{"compound": "GeS2 (germanium(IV) sulfide)", "space_group": "I-42d, tetragonal", "system": "Ho incorporated on the Ge sublattice", "method": "HSE", "remark": "4f levels left out", "transition level above valence band (+3/-1) [eV]": 1.02, "transition level below conduction band (+3/-1) [eV]": 2.68}
{"compound": "BaGe₄O₉", "space_group": "P321, No. 150", "system": "germanium interstitial (Geᵢ)", "method": "r²SCAN with HSE06 band edges", "remark": "further charges may be stable; The perfect crystal gains by a distortion that a defect or a carrier set off in another calculation, so it is probably unstable at 0 K, and these numbers are for the undistorted form", "transition level above valence band (+4/+2) [eV]": 2.12, "transition level below conduction band (+4/+2) [eV]": 3.08, "transition level above valence band (+2/0) [eV]": 4.09, "transition level below conduction band (+2/0) [eV]": 1.11}
{"compound": "bismuth magnesium oxide (Bi₂Mg₄O₉)", "space_group": "P3̄c1, No. 165", "system": "bismuth-on-magnesium antisite (Bi_Mg), site 4d at 1/3 2/3 0.02", "method": "r²SCAN with HSE06 band edges", "remark": "further charges may be stable", "transition level above valence band (+3/+2) [eV]": 1.60, "transition level above valence band (+2/+1) [eV]": 1.81, "transition level below conduction band (+2/+1) [eV]": 1.04, "transition level above valence band (+1/0) [eV]": 2.81, "transition level below conduction band (+1/0) [eV]": 0.04}
{"compound": "mercury cadmium selenide (HgCd₃Se₄)", "space_group": "Pmn2₁, No. 31", "system": "fluorine dopant on a selenium site (F_Se), site 4b at 0.25 0.67 0.63", "method": "r²SCAN+rVV10 with HSE06 band edges", "transition level above valence band (+1/0) [eV]": 1.13, "transition level below conduction band (+1/0) [eV]": 0.01, "transition level above valence band (0/-1) [eV]": 1.13, "transition level below conduction band (0/-1) [eV]": 0.01}
{"compound": "CdGeP₂ chalcopyrite", "system": "oxygen dopant on a phosphorus site (O_P)", "method": "HSE", "remark": "further charges may be stable", "transition level above valence band (+1/-1) [eV]": 0.95, "transition level below conduction band (+1/-1) [eV]": 0.72}
{"compound": "ScGa7N8", "space_group": "Cm", "system": "Sc vacancy", "method": "r²SCAN with HSE06 band edges", "transition level above valence band (0/-1) [eV]": 1.85, "transition level below conduction band (0/-1) [eV]": 1.54, "transition level above valence band (-2/-3) [eV]": 2.65, "transition level below conduction band (-2/-3) [eV]": 0.73}
{"compound": "stannite Cu₂HgSiTe₄", "system": "silicon vacancy (V_Si)", "method": "HSE", "transition level above valence band (-2/-3) [eV]": 0.83}
{"compound": "wurtzite GaN", "space_group": "P6₃mc, No. 186", "system": "lanthanum dopant on a gallium site (La_Ga)", "method": "r²SCAN with HSE06 band edges", "transition level above valence band (+1/0) [eV]": 0.34, "transition level below conduction band (+1/0) [eV]": 2.86}
{"compound": "yttrium copper oxide (Y₃CuO₆)", "space_group": "P1̄, No. 2", "system": "yttrium interstitial (Yᵢ)", "method": "r²SCAN with HSE06 band edges", "remark": "further charges may be stable", "transition level above valence band (+3/+2) [eV]": 0.74, "transition level below conduction band (+3/+2) [eV]": 1.51, "transition level above valence band (+2/+1) [eV]": 2.14, "transition level below conduction band (+2/+1) [eV]": 0.12}
{"compound": "CsTmZnTe3", "space_group": "Cmcm", "system": "F on Te's site, site 8f at 0 0.38 0.55", "method": "r²SCAN+rVV10 with HSE06 band edges", "remark": "4f levels left out", "transition level above valence band (+1/-1) [eV]": 1.35, "transition level below conduction band (+1/-1) [eV]": 0.74}
{"compound": "monoclinic O₂Zr", "system": "fluorine–hafnium complex (Fᵢ–Hf_Zr)", "method": "HSE", "remark": "Hf_Zr–F_i can rearrange into a lower defect", "transition level above valence band (0/-1) [eV]": 1.18, "transition level below conduction band (0/-1) [eV]": 4.03}
{"compound": "P₂S₆SbTl", "space_group": "P2₁, No. 4", "system": "nitrogen dopant on a sulfur site (N_S), site 2a at 0.17 0.41 0.52", "method": "r²SCAN+rVV10 with HSE06 band edges", "remark": "further charges may be stable", "transition level above valence band (+1/-1) [eV]": 0.55, "transition level below conduction band (+1/-1) [eV]": 2.08}
{"compound": "hafnium zirconium oxide (HfZrO₄)", "space_group": "Pc, No. 7", "system": "titanium–aluminum complex (Ti_Hf–Al_Zr), an ordered alloy", "method": "r²SCAN", "transition level above valence band (0/-1) [eV]": 0.31, "transition level above valence band (-1/-2) [eV]": 3.53, "transition level above valence band (-2/-3) [eV]": 4.32}
{"compound": "bytízite (Cu₃SbSe₃)", "system": "selenium vacancy (V_Se), site 8d at 0.16 0.06 0.84", "method": "HSE", "remark": "further charges may be stable", "transition level above valence band (+2/+1) [eV]": 0.03, "transition level below conduction band (+2/+1) [eV]": 1.29, "transition level above valence band (+1/0) [eV]": 0.36, "transition level below conduction band (+1/0) [eV]": 0.96}
{"compound": "wurtzite AlN", "space_group": "P63mc", "system": "interstitial Cr", "method": "r²SCAN with HSE06 band edges", "transition level above valence band (+3/+2) [eV]": 2.03, "transition level below conduction band (+3/+2) [eV]": 3.57, "transition level above valence band (+2/+1) [eV]": 2.91, "transition level below conduction band (+2/+1) [eV]": 2.69, "transition level above valence band (+1/0) [eV]": 4.37, "transition level below conduction band (+1/0) [eV]": 1.23}
{"compound": "GaAlSb2", "space_group": "I-42d", "system": "Fe on Ga's site", "method": "r²SCAN+rVV10 with HSE06 band edges", "transition level above valence band (0/-1) [eV]": 0.50, "transition level below conduction band (0/-1) [eV]": 0.91, "transition level above valence band (-1/-2) [eV]": 1.25, "transition level below conduction band (-1/-2) [eV]": 0.17}